{"formula": "CeHg", "sg": "Pm-3m", "xc": "SOGGA", "remark": "other calculations of this phase find no net moment", "magnetic moment [μB/formula unit]": 1.24}
{"formula": "rhombohedral SrAl3Ge2", "sg": "R-3m, No. 166", "xc": "r²SCAN", "magnetic moment [μB per formula unit]": 0.00}
{"formula": "ScCo2P2", "sg": "P4/nmm", "xc": "r²SCAN", "total spin moment per formula unit [μB]": 0.51}
{"formula": "NiCo2SnO6", "sg": "C2/m", "xc": "r2SCAN+U+rVV10", "remark": "the magnetic order is undecided", "total spin moment [μB/formula unit]": 2.0}
{"formula": "cubic RuPtCuAl", "sg": "F-43m, No. 216", "xc": "HSEsol", "remark": "doubtful; another spin order may be lower", "total magnetic moment [μB per formula unit]": 1.90}
{"formula": "β′-NbRu", "xc": "PBE", "net moment per formula unit [μB]": 0.00}
{"formula": "TiMn2", "sg": "P63/mmc", "xc": "vdW-DF-cx", "magnetic moment [μB per formula unit]": 0.00}
{"formula": "ferroelectric RbH2PO4", "sg": "Fdd2, No. 43", "xc": "r²SCAN", "magnetic moment per formula unit [μB]": 0.00}
{"formula": "tetragonal Fe5Co3Pd2", "sg": "P4/mmm, No. 123", "xc": "r²SCAN", "remark": "another spin order may be lower", "total spin moment [μB per formula unit]": 21.61}
{"formula": "trigonal HfTiBr6", "sg": "P-31m, No. 162", "xc": "MGGAC", "remark": "doubtful: the k-mesh, or the interpolation on it, may be too coarse; another spin order may be lower", "magnetic moment per formula unit [μB]": 0.57}
{"formula": "cubic BaPtBi", "sg": "P213, No. 198", "xc": "PBEsol", "magnetic moment [μB/formula unit]": 0.00}
{"formula": "orthorhombic RbMnZrF7", "sg": "Cmcm, No. 63", "xc": "PBE", "net moment per formula unit [μB]": 0.00}
{"formula": "trigonal GeSb4S4", "sg": "P-3m1, No. 164", "xc": "r2SCAN+rVV10", "total magnetic moment [μB/formula unit]": 0.00}
{"formula": "trigonal Rb2KAu2Cl", "sg": "P-3m1, No. 164", "xc": "r²SCAN", "total magnetic moment [μB per formula unit]": 0.00}
{"formula": "trigonal SrCa3Al3Si5", "sg": "P3m1, No. 156", "xc": "r²SCAN", "magnetic moment [μB/formula unit]": 0.00}
{"formula": "monoclinic CuF2", "sg": "P21/c, No. 14", "xc": "MS2", "remark": "in its own antiferromagnetic order", "magnetic moment per formula unit [μB]": 0.00}